DFT results

* HfNbGe2O8 (No. 115): DFT (PBE) volume of the conventional unit cell 131.2 Å³, number of formula units Z 1
* CaSnCl4 (calcium tin chloride) (No. 12): rev-vdW-DF2 volume of the conventional unit cell (12 atoms) 343.1 Å³, volume per atom 28.59 Å³
* MgPdZn (Cmcm): DFT (r2SCAN) volume of the conventional unit cell 182.6 Å³, number of formula units Z 4
* AgZn2InSe4 (P3m1): r²SCAN+rVV10 volume of the conventional unit cell 361.1 Å³, number of formula units Z 2